Simulation summary

HSE06 with spin–orbit coupling run on AgZn2GaTe4 [I-42m], valence-band holes finished: S (300 K, doping 1e+18 cm⁻³) = 447 uV/K, S (300 K, doping 1e+19 cm⁻³) = 257 uV/K, S (300 K, doping 1e+20 cm⁻³) = 99 uV/K, S (300 K, doping 1e+21 cm⁻³) = 29 uV/K